Calculated properties

cubic YTe7 in #221 / r2SCAN, for the best-conducting or the mean polarisation / lowest plasmon energy (best-conducting or mean polarization) 17.46 eV